Calculated properties

HSE06 + SOC predicts that holes in InAlSb2 (space group I-42d) has a maximum PF/τ at 300 K of 5.0 ×10¹⁰ W/(m K² s), a maximum PF/τ at 600 K of 15 ×10¹⁰ W/(m K² s) and a maximum PF/τ at 900 K of 30 ×10¹⁰ W/(m K² s).
HSE06 + SOC gives holes in TaCl4 (space group C2/m) (remark: The holes are so heavy that they may hop rather than move in bands, which the calculation assumes) a maximum PF/τ at 300 K of 0.93 ×10¹⁰ W/(m K² s), a maximum PF/τ at 600 K of 0.48 ×10¹⁰ W/(m K² s) and a maximum PF/τ at 900 K of 0.32 ×10¹⁰ W/(m K² s).